We ran r2SCAN+U on K2UI2Cl4 [C2/m] and found that its magnetization M is 0.22 μB per atom.
We ran SCAN+rVV10 on HgZn2S2Se [Imm2] and found that its hole effective mass m<sub>h</sub>* harmonically averaged over directions is 0.256 m_0.
When CaGeN2 [I-42d] is calculated with r²SCAN, the E<sub>f</sub> is -0.79 eV atom⁻¹.
We ran r2SCAN+rVV10 with HSE06 band edges on interstitial Mg (Mg<sub>i</sub>) in molybdenite (molybdenum(IV) sulfide) [P6<sub>3</sub>/mmc] (at the allowed chemical potentials that minimize its formation energy) (remark: further charges may be stable) and found that its defect formation energy at the valence band maximum (q = +2) is 0.23 eV, its defect formation energy at the valence band maximum (q = +1) is 1.40 eV and its defect formation energy at the valence band maximum (q = 0) is 2.78 eV.
We ran r²SCAN on Y<sub>6</sub>SbO<sub>12</sub> [R-3] and found that its logarithmic derivative of the magnetic moment with respect to volume is 0.18 and its modulus of hydrostatic compression is 160 GPa.
When CsNiUSe3 [Cmcm] is calculated with r2SCAN+rVV10, the saturation magnetization is 0.069 T and the degree of spin polarisation at the Fermi energy is 100 %.
We ran r²SCAN on Cu<sub>2</sub>AgSn<sub>6</sub> [C2/m] and found that its mean Cu-site bond distance (CN = 9) is 2.810 Å.
We ran r²SCAN on Ca<sub>6</sub>AgGa [I4/mmm] and found that its energy above the hull (EAH) is 51 meV/atom, its cohesive energy is 2.47 eV atom⁻¹ and its density is 2.59 g/cm3.
We ran r²SCAN on BaBe<sub>2</sub>N<sub>2</sub> [I4/mcm] and found that its nearest-neighbour Be–N distance is 1.64 Å and its nearest-neighbour Ba–N distance is 2.98 Å.
We ran r2SCAN+rVV10 on the ZnBeTe<sub>2</sub> (101) surface [I-42d] (outermost layer a half-occupied layer of Te, subsurface Zn) and found that its occupied surface-state energy relative to the VBM is 0.64 eV, its energy separation of unfilled surface states below the conduction-band bottom is 0.25 eV and its average surface stress (f<sub>xx</sub> + f<sub>yy</sub>)/2 (positive in tension) is 0.1 N/m.
We ran r²SCAN on RuPd2Pt8 [C2/m] and found that its C<sub>11</sub> is 343 GPa, its C<sub>12</sub> is 206 GPa, its C<sub>13</sub> is 162 GPa, its C<sub>22</sub> is 309 GPa, its C<sub>23</sub> is 199 GPa and its C<sub>33</sub> is 342 GPa.
When La<sub>3</sub>CoGe [P2<sub>1</sub>/m] is calculated with r²SCAN, the volume-normalized absorption cross section of a small nanosphere in water (400–700 nm) is 14 μm²/μm³ and the volume-normalized absorption cross section of a small nanosphere in water (700–1350 nm) is 5.0 μm²/μm³.
When Pt<sub>2</sub>RhS<sub>6</sub> [C2/m] is calculated with r2SCAN+rVV10, the PDOS(E<sub>F</sub>) of platinum 5d orbitals per eV per atom of Pt is 0.15, the PDOS(E<sub>F</sub>) of rhodium 4d orbitals per eV per atom of Rh is 0.58 and the PDOS(E<sub>F</sub>) of sulfur 3p orbitals per eV per atom of S is 0.37.
When CsPdC2N2Br [I4/mmm] is calculated with HSE06, the unit-cell parameter a is 7.202 Å, the lattice constant c is 14.49 Å, the density is 3.282 g/cm3, the average nearest-neighbor distance is 1.965 Å, the shortest center-to-vertex distance in the C coordination polyhedron is 1.156 Å and the distance from C to its farthest first-shell neighbor is 1.156 Å.
We ran r²SCAN on ZnGaAlS<sub>4</sub> [I-4] (at a temperature of 600 K) and found that its phonon frequency at 50% of cumulative κ<sub>lat</sub> (grain size 100 nm) is 60 1/cm and its phonon frequency at 90% of cumulative κ<sub>lat</sub> (grain size 100 nm) is 101 1/cm.
We ran r2SCAN + SOC on hole transport in alpha-calcium zinc phosphate (remark: The holes are so heavy that they may hop rather than move in bands, which the calculation assumes) and found that its absolute Seebeck coefficient S(T = 300 K) at doping level N = 1e+18 cm⁻³ is 717 μV/K, its absolute Seebeck coefficient S(T = 300 K) at doping level N = 1e+19 cm⁻³ is 518 μV/K, its absolute Seebeck coefficient S(T = 300 K) at doping level N = 1e+20 cm⁻³ is 320 μV/K and its absolute Seebeck coefficient S(T = 300 K) at doping level N = 1e+21 cm⁻³ is 120 μV/K.
When Mg<sub>2</sub>ZnP<sub>2</sub> [P3m1] is calculated with r²SCAN, the average net Bader charge per Mg atom is 1.66 e, the average net Bader charge per Zn atom is 0.54 e and the average net Bader charge per P atom is -1.93 e.
When In5AlAs2Sb4 [P3m1] is calculated with LDA, the theoretical energy band gap is 0.00 eV.
We ran r²SCAN on PdAu<sub>6</sub>Sn [Amm2] and found that its palladium electric field gradient (V<sub>zz</sub>) is 4.99 ×10²¹ V/m², its electric field gradient asymmetry η at the palladium nucleus is 0.02, its Pd quadrupolar coupling magnitude is 79.6 MHz, its highest zero-field quadrupole resonance frequency of the Pd nuclei is 23.9 MHz, its tin electric field gradient (V<sub>zz</sub>) is -8.96 ×10²¹ V/m² and its electric field gradient asymmetry η at the tin nucleus is 0.47.
When Sc<sub>2</sub>InS [R-3m] is calculated with r²SCAN, the electrical resistivity at 300 K is 29.0 μΩ-cm.
We ran r²SCAN on Ir<sub>4</sub>ZnAl<sub>3</sub> [R-3m] and found that its C<sub>11</sub> is 432 GPa, its C<sub>12</sub> is 160 GPa, its C<sub>13</sub> is 154 GPa, its C<sub>33</sub> is 434 GPa, its C<sub>44</sub> is 131 GPa and its C<sub>14</sub> is -8.6 GPa.
We ran r2SCAN + SOC on hole transport in cubic perovskite potassium calcium chloride and found that its maximum PF/τ at 300 K is 26 ×10¹⁰ W/(m K² s), its maximum PF/τ at 600 K is 47 ×10¹⁰ W/(m K² s) and its maximum PF/τ at 900 K is 58 ×10¹⁰ W/(m K² s).
We ran r2SCAN+rVV10 with HSE06 band edges on Ge on In's site in ZnInGeAs3 [Cm] (in the growth that favours it most) and found that its defect formation energy at the valence band maximum (q = +1) is -0.05 eV and its defect formation energy at the valence band maximum (q = 0) is 0.25 eV.
When a neutral As vacancy defect (v<sub>As</sub>) (next to 3 Hf and 3 Sr) in SrHf<sub>3</sub>As<sub>4</sub> [P6<sub>3</sub>/mmc] (supercell of 48 atoms) is calculated with r²SCAN, the mean radial shift ⟨Δr⟩ of the defect's first neighbours (negative if inward) is 0.057 Å and the greatest distance moved by any host atom is 0.124 Å.